Formula, Space group, Theory, Remark, Highest Γ-point phonon frequency [cm⁻¹]
K2In2SiGe3O12, P1, DFT-r2SCAN, without LO-TO splitting, 982
MnSb2S4, Pnma, DFT-r2SCAN, without LO-TO splitting, 350